orthorhombic RbNdMo2O8 (Pbcn, orthorhombic), neodymium-site zirconium
functional: r2SCAN with HSE06 band edges
remark: further charges may be stable
unpaired electrons outside 4f shells (charge +1): 0.00
unpaired electrons outside 4f shells (charge 0): 1

tetragonal Sc4AsS4 (I4/m, tetragonal)
functional: r2SCAN
nearest neighbours (Sc–S): 2.59 Å
nearest neighbours (Sc–As): 2.60 Å